According to r2SCAN, Hf2Ni9Ge [P4/mmm] has a formation energy relative to the convex hull of 19 meV per atom, an atomisation energy per atom of 5.27 eV atom⁻¹, a DOS(EF) of 0.15 per eV per atom, a Sommerfeld parameter γ from the bare DOS at EF of 4.2 mJ/(mol K²), a density of 10.99 g cm⁻³ and a formation energy per atom including spin-orbit coupling of -0.401 eV atom⁻¹.

According to r2SCAN, BaGa3 [P63/mmc] has a formation energy relative to the convex hull of 101 meV per atom, an atomisation energy per atom of 3.07 eV atom⁻¹, a DOS(EF) of 0.62 per eV per atom, a Sommerfeld parameter γ from the bare DOS at EF of 5.88 mJ/(mol K²) and a density of 5.52 g cm⁻³.

According to PET-MAD, harmonic, at constant volume, on a structure that the potential relaxed and DFT didn't, Ta3Ir3Bi2 [Cm] has a harmonic heat capacity at 298 K by a learned potential of 194.4 J/(mol K).

At the r2SCAN, harmonic, at constant volume level, ordered TaW0.5Mo1.5 [P4mm] shows an isochoric heat capacity at 298 K from r2SCAN harmonic lattice dynamics of 69.9 J/(mol K).

At the PBEsol+DMFT level, Ru2SiP [P4/mmm] shows a γ of 5.188 mJ/(mol K²).

According to r2SCAN, TiFe2B4 [Immm] has a formation energy relative to the convex hull of 55 meV per atom, an atomisation energy per atom of 6.11 eV atom⁻¹, a DOS(EF) of 0.33 per eV per atom, a Sommerfeld parameter γ from the bare DOS at EF of 5.46 mJ/(mol K²) and a density of 5.76 g cm⁻³.

At the PBEsol+DMFT level, Pd2Ni [I4/mmm] shows a γ of 32.16 mJ/(mol K²).

According to r2SCAN, harmonic, MgZn3S4 [C2] has a r2SCAN ratio of the top to the bottom of the first phonon gap (1 if gapless) of 1, a zero-point energy (r2SCAN) of 38.0 meV per atom and a r2SCAN vibrational entropy at 298 K of 237.6 J/(mol K).

According to r2SCAN+rVV10, HI [C2/c] has an isochoric molar heat capacity at 50 K of 22.0 J/(mol K), an isochoric molar heat capacity at 100 K of 27.4 J/(mol K), an isochoric molar heat capacity at 200 K of 35.2 J/(mol K), an isochoric molar heat capacity at 298 K of 38.2 J/(mol K), an isochoric molar heat capacity at 600 K of 42.2 J/(mol K) and an isochoric molar heat capacity at 1000 K of 45.6 J/(mol K).

According to r2SCAN+rVV10, B–Si–O glass (20.2 at.% B, 16.5 at.% Si and 63.3 at.% O) (remark: a learned potential made the glass; the cells have voids) has a S_vib at T = 300 K of 1.66 k_B per atom and a zero-point energy of 118 meV per atom.

At the r2SCAN level, CaAu2InAl [P4/nmm] shows a formation energy relative to the convex hull of 4 meV per atom, an atomisation energy per atom of 3.63 eV atom⁻¹, a DOS(EF) of 0.38 per eV per atom, a Sommerfeld parameter γ from the bare DOS at EF of 4.50 mJ/(mol K²), a density of 8.78 g cm⁻³ and a formation energy per atom including spin-orbit coupling of -0.671 eV atom⁻¹.

According to PBEsol+DMFT at 600 K with a fixed double counting, Mg2Co [Fm-3m] has a magnetic-ion contribution to the states at the poorer edge of the DMFT gap (0 if there is no gap or a wide band sets it) of 0.00 % and an electronic heat capacity coefficient by DMFT of 24.6 mJ/(mol K²).

At the r2SCAN+rVV10 level, InSb2Se3 [P-3m1] shows an isochoric molar heat capacity at 50 K of 73.2 J/(mol K), an isochoric molar heat capacity at 100 K of 118.2 J/(mol K), an isochoric molar heat capacity at 200 K of 140.4 J/(mol K), an isochoric molar heat capacity at 298 K of 145.2 J/(mol K), an isochoric molar heat capacity at 600 K of 148.8 J/(mol K) and an isochoric molar heat capacity at 1000 K of 149.4 J/(mol K).

At the PBEsol+DMFT level, Na2CuSbS4 [Amm2] shows a γ of 8.512 mJ/(mol K²).

At the r2SCAN level, Ti3V3Ir2 [R32] shows a formation energy relative to the convex hull of 58 meV per atom, an atomisation energy per atom of 5.87 eV atom⁻¹, a DOS(EF) of 0.75 per eV per atom, a Sommerfeld parameter γ from the bare DOS at EF of 14.16 mJ/(mol K²), a density of 9.72 g cm⁻³ and a formation energy per atom including spin-orbit coupling of -0.590 eV atom⁻¹.

At the r2SCAN+rVV10 level, spinel CaY2S4 shows a S_vib at 50 K of 20.3 J/(mol K), a S_vib at 100 K of 65.8 J/(mol K), a S_vib at 200 K of 151.2 J/(mol K), a S_vib at 298 K of 212.1 J/(mol K), a S_vib at 600 K of 329.0 J/(mol K) and a S_vib at 1000 K of 417.2 J/(mol K).